Calculated properties

Calculations on Ni4RuTa3Te4 (P2/m, monoclinic) with r²SCAN+rVV10 yield a net spin moment of 0.00 μ_B/atom.